Simulation summary

rigid-ion Morse (force field) predicts that NiAs-type BaO [P63/mmc] has a unit cell volume (Z = 2) of 83.54 Å³ and a volume per atom of 20.89 Å³.

r2SCAN+rVV10 gives ZrNb2WO4(AsO4)4 [I4] a volume of the unit cell (56 atoms) of 690.5 Å³.